Calculated properties

## TiSb2 (space group I4/mcm)
r²SCAN, from the optical spectrum results
plasma frequency of the conduction electrons: 1.64 eV

## Sc4PtGa3 (space group #229)
r²SCAN, from the optical spectrum results
plasma frequency of the conduction electrons: 3.23 eV

## W2AlSi3 (space group #99)
r²SCAN, from the optical spectrum results
plasma frequency of the conduction electrons: 3.56 eV

## Sc4Co4Ge7 (space group #139)
r²SCAN, from the optical spectrum results
plasma frequency of the conduction electrons: 1.63 eV